Calculated properties

PBEsol+DMFT predicts that a Zr-on-Y substitution (ZrY) in Y₂RuFe₃ [P6₃/mmc, #194] (1 in 12) has a max. long-lived d moment (PM state) of 1.300 Bohr magnetons and a largest equal-time local magnetic moment of any d shell of 2.164 Bohr magnetons.
In experiments on MnBi (P63/mmc), the resistivity is 55 μΩ cm (low-temperature phase, NiAs type, single crystal, 298 K). PBEsol predicts that low-temperature phase MnBi [P63/mmc] has a bulk resistivity at room temperature of 15.0 uOhm cm.